intermetallic Y3Pd7Au2 in R-3m
functional: r2SCAN
width of hyperbolic range: 0.00 eV
mean interband ε2 from 800 to 2500 nm: 50

intermetallic Ba3Pd2Sn7 in Cmmm
functional: r2SCAN
width of hyperbolic range: 0.00 eV
mean interband ε2 from 800 to 2500 nm: 33

Pd12SnSb3 (palladium tin antimonide) in P4/mmm
functional: r2SCAN
width of hyperbolic range: 0.00 eV
mean interband ε2 from 800 to 2500 nm: 27

intermetallic Mg5Rh2 in R-3m
functional: r2SCAN
width of hyperbolic range: 0.00 eV
mean interband ε2 from 800 to 2500 nm: 35

SrRuIrP2 in I-4m2
functional: r2SCAN
width of hyperbolic range: 0.00 eV
mean interband ε2 from 800 to 2500 nm: 9.6

ordered CaAu2In0.5Ga1.5 in P-4m2
functional: r2SCAN
width of hyperbolic range: 0.00 eV
mean interband ε2 from 800 to 2500 nm: 38

intermetallic Sr2Zn3In4Sn in P-4m2
functional: r2SCAN
width of hyperbolic range: 0.00 eV
mean interband ε2 from 800 to 2500 nm: 26

BaPSb in P21/m
functional: r2SCAN+rVV10
width of hyperbolic range: 0.22 eV
mean interband ε2 from 800 to 2500 nm: 16

intermetallic MgNi2In in P4/mmm
functional: r2SCAN
width of hyperbolic range: 0.00 eV
mean interband ε2 from 800 to 2500 nm: 15

ScHf4N4 (scandium hafnium nitride) in I4/m
functional: r2SCAN
width of hyperbolic range: 0.00 eV
mean interband ε2 from 800 to 2500 nm: 37

intermetallic Th2Co in C2/m
functional: r2SCAN
width of hyperbolic range: 0.00 eV
mean interband ε2 from 800 to 2500 nm: 66

ordered SrMg0.5Zn1.5Ag2 in P-4m2
functional: r2SCAN
width of hyperbolic range: 0.00 eV
mean interband ε2 from 800 to 2500 nm: 41

Hf2NiPt in Amm2
functional: r2SCAN
width of hyperbolic range: 0.00 eV
mean interband ε2 from 800 to 2500 nm: 43